{"compound": "Mo2C", "space_group": "Pbcn", "method": "AM05", "unit cell volume (12 atoms) [Å³]": 145.7}
{"compound": "trigonal NbReS₃Se", "space_group": "P3m1, no. 156", "method": "PBE+D3(BJ)", "volume of the conventional unit cell [Å³]": 110.9, "number of formula units Z": 1}
{"compound": "monoclinic strontium manganese rhenium oxide (Sr₂MnReO₆)", "space_group": "P2₁/c, no. 14", "method": "r²SCAN+U", "cell volume V [Å³]": 255.8, "number of formula units Z": 2}
{"compound": "hexagonal hafnium nitride (HfN)", "space_group": "P6₃/mmc, no. 194", "method": "r2SCAN", "unit-cell volume (Z = 2) [Å³]": 46.44, "volume per atom [Å³]": 11.61}
{"compound": "WCu4Al", "space_group": "Cmmm", "method": "MACE-MPA-0 (machine-learned potential)", "cell volume V [Å³]": 156.3, "number of atoms in the cell": 12, "volume per atom [Å³]": 13.03}
{"compound": "tetragonal Ba-La-Ag compound BaLa₂Ag₃", "space_group": "P4/mmm, no. 123", "method": "mBEEF", "conventional cell volume (Z = 1) [Å³]": 178.8, "volume per atom [Å³]": 29.80}
{"compound": "monoclinic BeMg₃Te₃S", "space_group": "Cm, no. 8", "method": "r2SCAN", "unit cell volume (Z = 2) [Å³]": 443.9}
{"compound": "stannite Cu₂ZnGeSe₄", "method": "LDA", "volume of the conventional unit cell (Z = 2) [Å³]": 333.3}